Cu2RhO2F (space group P21/m) by PET-MAD, harmonic, at constant volume, on a structure that the potential relaxed and DFT didn't => lattice specific heat C_v at 298 K (harmonic phonons, ML potential) 117.6 J/(mol K)